Simulation summary

half-Heusler magnesium silver antimonide; PBEsol; cell volume 270.9 Å³; number of atoms in the cell 12
MoNi5 (space group Cmmm); PBEsol; cell volume (12 atoms) 133.3 Å³
Sc4HfZrSi2O14 (space group Cm); LDA; cell volume (44 atoms) 551.3 Å³
Ba2Pd2SiGe5 (space group Amm2); HISS; cell volume (20 atoms) 422.0 Å³; volume per atom 21.10 Å³
HoNiPb5 (space group Pmma); r2SCAN; cell volume (14 atoms) 384.2 Å³
CoIrBe2 (space group Fm-3m); r2SCAN; cell volume (Z = 4) 157.8 Å³; volume per atom 9.860 Å³
NbSiC2 (space group P6_3mc); PBEsol; cell volume 97.02 Å³; number of formula units Z 2
Ni3CdGe4S8 (space group Pm); PBE; cell volume 358.0 Å³; number of atoms in the cell 16